Simulation summary

Task: estimate the r2SCAN+U result for Fe2CrTi2O8 in Pc, monoclinic (remark: the magnetic order is undecided).
Answer: total magnetic moment per atom 0.23 μB per atom

Q: What does DFT (r2SCAN) give for CeRhGa in Pnma, orthorhombic?
A: The total magnetic moment per atom is 0.30 μB per atom.